Computed values

[PET-OMAD-S (machine-learned potential)] tetragonal ordered Zr0.5Hf0.5O2 in I41/a: S(298.15 K) = 58.71 J/(mol K)
[PET-OMAD-S (machine-learned potential)] In3AlP4 in P3m1: S(298.15 K) = 239.36 J/(mol K)
[PET-OMAD-S (machine-learned potential)] tetragonal AlBP2 in P-4m2: S(298.15 K) = 66.72 J/(mol K)
[DFT-PBEsol] AlB2-type TiB2 in P6/mmm: S(298.15 K) = 27.279 J/(mol K); vs observed: standard entropy = 6.8 cal/(mol K) (298 K)